1. La2PdAu3Ga4 (space group P-4m2, No. 115): DFT-r2SCAN La 5d PDOS at EF (states/eV/La atom) 0.85, La 4f PDOS at EF (states/eV/La atom) 0.087, Pd 4d PDOS at EF (states/eV/Pd atom) 0.27, Au 5d PDOS at EF (states/eV/Au atom) 0.11, Ga 4s PDOS at EF (states/eV/Ga atom) 0.042, Ga 4p PDOS at EF (states/eV/Ga atom) 0.48
2. Hf2FeRu (space group P4/mmm, No. 123): DFT-r2SCAN Hf 5d PDOS at EF (states/eV/Hf atom) 0.21, Fe 3d PDOS at EF (states/eV/Fe atom) 0.24, Ru 4d PDOS at EF (states/eV/Ru atom) 0.13
3. Mg4TiNb3N8 (space group R-3m, No. 166): DFT-r2SCAN Ti 3d PDOS at EF (states/eV/Ti atom) 0.70, Nb 4d PDOS at EF (states/eV/Nb atom) 0.76, N 2p PDOS at EF (states/eV/N atom) 0.14
4. Au2Zn (space group P63/mmc): DFT-r2SCAN Au 5d PDOS at EF (states/eV/Au atom) 0.071, Zn 3d PDOS at EF (states/eV/Zn atom) 0.005
5. SrGa2 (space group Imma, No. 74): DFT-r2SCAN Sr 4d PDOS at EF (states/eV/Sr atom) 0.12, Ga 4s PDOS at EF (states/eV/Ga atom) 0.031, Ga 4p PDOS at EF (states/eV/Ga atom) 0.13
6. Sr2Ag3ZnSn4 (space group P-4m2, No. 115): DFT-r2SCAN Sr 4d PDOS at EF (states/eV/Sr atom) 0.28, Ag 4d PDOS at EF (states/eV/Ag atom) 0.072, Zn 3d PDOS at EF (states/eV/Zn atom) 0.011, Sn 5s PDOS at EF (states/eV/Sn atom) 0.053, Sn 5p PDOS at EF (states/eV/Sn atom) 0.52
7. Ba2MgPt4Ge3 (space group P-4m2, No. 115): DFT-r2SCAN Ba 5d PDOS at EF (states/eV/Ba atom) 0.65, Pt 5d PDOS at EF (states/eV/Pt atom) 0.37, Ge 4s PDOS at EF (states/eV/Ge atom) 0.051, Ge 4p PDOS at EF (states/eV/Ge atom) 0.74
8. ZrTiSbP (space group P6_3mc, No. 186): DFT-r2SCAN Zr 4d PDOS at EF (states/eV/Zr atom) 0.42, Ti 3d PDOS at EF (states/eV/Ti atom) 0.59, Sb 5s PDOS at EF (states/eV/Sb atom) 0.006, Sb 5p PDOS at EF (states/eV/Sb atom) 0.046, P 3p PDOS at EF (states/eV/P atom) 0.024